formula, space group, method, formation energy [eV/atom]
thallium tin fluoride (Tl2SnF6), P-3m1, HSE06, -2.33
calcium palladium silicide (Ca3PdSi), C2/m, r2SCAN, -0.53
Rb2HgMnCl6, Fm-3m, r2SCAN+U, -1.64
NaZnN, F-43m, WC, 0.23
rubidium titanium hydride (Rb2TiH6), P-6m2, r2SCAN, -0.10
RuIrAgCu, P3m1, PBE, 0.18
titanium oxide (Ti2O), Pnnm, r2SCAN, -1.97
ilmenite NaBiO3, R-3, r2SCAN, -1.28
Rb3Ca2H7, I4/mmm, PBE, -0.35
barium thorium titanium oxide (Ba2ThTiO6), Fm-3m, r2SCANh, -3.50
Cs2NiP2, Cmcm, r2SCAN+rVV10, -0.61
Y12Co7 intermetallic, Im-3, r2SCAN, 0.00